First-principles data

formula  symmetry  theory  remark  result
CaGaAsO  P6$_{3}$mc  MS-PBEl  -  volume of the unit cell 156.1 Å³; number of formula units Z 2
MgZn4S3O2  Imm2  r²SCAN  -  volume of the conventional unit cell 326.0 Å³; number of atoms in the cell 20
K2CuPdCl6  Pc  r²SCAN+rVV10  -  conventional cell volume 485.6 Å³; number of formula units Z 2
Mg$_{2}$Ge$_{3}$  Pnnm  r²SCAN  -  cell volume V 207.3 Å³; number of atoms in the cell 10; volume per atom 20.73 Å³
CsK$_{2}$Br$_{3}$  I4/mmm  r²SCAN  -  conventional cell volume 493.3 Å³; number of formula units Z 2
Ti$_{2}$MoCo  P2/m  EAM (force field)  -  volume of the conventional unit cell 63.05 Å³; number of formula units Z 1
Zr5Co2Ge  I4/mcm  r²SCAN  -  volume of the unit cell 597.1 Å³; number of formula units Z 4
Pt$_{3}$Cu$_{5}$  Cmmm  r²SCAN  -  unit cell volume 208.5 Å³; number of formula units Z 2
EuAuSb  P6$_{3}$/mmc  revPBE  -  volume of the conventional unit cell (6 atoms) 168.5 Å³; volume per atom 28.09 Å³
ZnRuO$_{4}$  I-4  r²SCAN  -  volume of the unit cell 229.8 Å³; number of formula units Z 2; volume per atom 19.15 Å³
Mg$_{2}$Hg$_{4}$Se$_{3}$Te$_{3}$  P3m1  RPBE+D3  -  unit-cell volume 384.1 Å³; number of atoms in the cell 12
chromium mononitride  P6$_{3}$/mmc  vdW-DF-cx  doubtful  unit cell volume 31.87 Å³; number of atoms in the cell 4
Ba$_{2}$CuN$_{2}$  I4/mmm  SevenNet-l3i5 (machine-learned potential)  -  unit-cell volume 221.5 Å³; number of formula units Z 2
ScTi$_{2}$Zn$_{6}$  P6/mmm  r²SCAN  -  conventional cell volume (Z = 1) 139.8 Å³; volume per atom 15.54 Å³
Ca$_{6}$ZnCoTi$_{2}$O$_{12}$  R32  rigid-ion Morse (force field)  -  unit cell volume (hexagonal axes) 801.2 Å³; number of atoms in the cell 66
Sb$_{2}$Te$_{2}$S  R-3m  r²SCAN+rVV10  -  unit cell volume (hexagonal axes) 451.8 Å³; number of formula units Z 3
LuCu$_{2}$InO$_{4}$  P-3m1  MACE-MPA-0 (machine-learned potential)  -  cell volume V (8 atoms) 117.0 Å³
SrRhNi  Imma  HSE  -  unit-cell volume 212.1 Å³; number of atoms in the cell 12
vanadium oxyphosphate  C2  r²SCAN+U  -  conventional cell volume (14 atoms) 158.9 Å³
trilithium nitride  P6/mmm  revPBE  -  unit cell volume 45.72 Å³; number of formula units Z 1
Ti$_{2}$Pt$_{2}$Cu$_{2}$InAl  P-4m2  GGA-PBEsol  -  cell volume V 118.6 Å³; number of formula units Z 1
Mn  Im-3m  PET-OMat-S (machine-learned potential)  -  unit cell volume 22.62 Å³; number of atoms in the cell 2
ordered ZrPtSn$_{0.5}$Si$_{0.5}$  R3m  HSE  -  unit-cell volume (hexagonal axes) 362.2 Å³; number of atoms in the cell 18
NaAg$_{2}$AsS$_{4}$  I-42m  r²SCAN  -  unit cell volume 377.6 Å³; number of formula units Z 2; volume per atom 23.60 Å³
Sc$_{2}$PdHgSn$_{2}$  R3m  HSE  -  unit cell volume (hexagonal axes) 410.2 Å³; number of formula units Z 3; volume per atom 22.79 Å³
Y$_{2}$Ni$_{3}$ZnGe$_{4}$  P-4m2  GGA-PBEsol  -  unit cell volume 159.2 Å³; number of formula units Z 1
palladium diphosphide  C2/c  GGA-PBE  -  cell volume V (Z = 4) 206.4 Å³
ordered Rb$_{0.5}$Na$_{3.5}$CoO$_{3}$  C2/m  GGA-PBE  -  conventional cell volume (32 atoms) 516.2 Å³; volume per atom 16.13 Å³
pyrite-type magnesium dioxide  -  MS-PBEl  -  cell volume V (Z = 4) 116.8 Å³; volume per atom 9.735 Å³
Ba$_{2}$In$_{6}$Cd  P-3m1  r²SCAN  -  unit cell volume 267.0 Å³; number of atoms in the cell 9
Mn$_{3}$Ag$_{11}$  C2/m  GGA-PBEsol  -  volume of the conventional unit cell 451.7 Å³; number of formula units Z 2
Na$_{2}$GeS$_{3}$  P2$_{1}$/c  HSE  -  unit-cell volume 575.0 Å³; number of atoms in the cell 24